melt-quenched amorphous zirconium-gold-copper (71 at.% Zr, 19 at.% Au and 10 at.% Cu) by r²SCAN (remark: a learned potential made the glass; this method failed its lab check) → total thermal conductivity κ_tot at T = 300 K 4.78 W m-1 K-1, electron thermal conductivity at 300 K 4.29 W m-1 K-1, vibrational thermal conductivity κ_vib (300 K) 0.49 W m-1 K-1
melt-quenched amorphous LaTi by r²SCAN (remark: a learned potential made the glass; the alloy has partly unmixed; this method failed its lab check) → total thermal conductivity κ_tot at T = 300 K 5.00 W m-1 K-1, electron thermal conductivity at 300 K 4.70 W m-1 K-1, vibrational thermal conductivity κ_vib (300 K) 0.30 W m-1 K-1